Calculations on Ga5O8H (P63mc, No. 186) with r2SCAN meta-GGA yield a peak center of the strongest Raman line of 3546 cm-1, an area percentage of the strongest Raman peak of 32, a scattering efficiency of the strongest Raman-active phonon of 46 ×10⁻⁹ per cm per sr, a sum of the scattering efficiencies of all Raman lines of 140 ×10⁻⁹ per cm per sr and a mean optical dielectric constant of 3.78.

With r2SCAN meta-GGA, we obtain for Sn3Zn2O8 (C2/m, No. 12) a peak center of the strongest Raman line of 649 cm-1, an area percentage of the strongest Raman peak of 68, a scattering efficiency of the strongest Raman-active phonon of 280 ×10⁻⁹ per cm per sr, a sum of the scattering efficiencies of all Raman lines of 410 ×10⁻⁹ per cm per sr and a mean optical dielectric constant of 3.97.

Calculations on NbAg3Se4 (P-43m, No. 215) with r2SCAN+rVV10 and r2SCAN yield a peak center of the strongest Raman line of 173 cm-1, an area percentage of the strongest Raman peak of 41, a scattering efficiency of the strongest Raman-active phonon of 1600 ×10⁻⁹ per cm per sr, a sum of the scattering efficiencies of all Raman lines of 3800 ×10⁻⁹ per cm per sr and a mean optical dielectric constant of 5.51.

With r2SCAN meta-GGA, we obtain for ZnSr2TeO6 (C2/m, No. 12) a peak center of the strongest Raman line of 737 cm-1, an area percentage of the strongest Raman peak of 81, a scattering efficiency of the strongest Raman-active phonon of 830 ×10⁻⁹ per cm per sr, a sum of the scattering efficiencies of all Raman lines of 1000 ×10⁻⁹ per cm per sr and a mean optical dielectric constant of 3.92.